First-principles data

According to PET-OMat, anharmonic (SCPH), static frequency at 300 K, on a structure that the potential relaxed and DFT didn't, Ba4Cu3Si20 (Pm-3n) (temperature: 300) has a static frequency of the lowest optical mode at Γ at 300 K by SCPH in a learned potential of 48 cm⁻¹. According to PET-OMat, anharmonic (SCPH), static frequency at 300 K (on a structure that the potential relaxed and DFT didn't), CaCu(CO3)2 (P-1) (temperature: 300) has a static frequency of the lowest optical mode at Γ at 300 K by SCPH in a learned potential of 40 cm⁻¹. According to PET-OMAD, anharmonic (SCPH), static frequency at 300 K, on a structure that the potential relaxed and DFT didn't, NaAu4Al4 (I422) (temperature: 300) has a static frequency of the lowest optical mode at Γ at 300 K by SCPH in a learned potential of 32 cm⁻¹. At the PET-MAD, anharmonic (SCPH), static frequency at 300 K, on a structure that the potential relaxed and DFT didn't level, rhombohedral LaGaO3 (R-3c) (temperature: 300) shows a static frequency of the lowest optical mode at Γ at 300 K by SCPH in a learned potential of 36 cm⁻¹.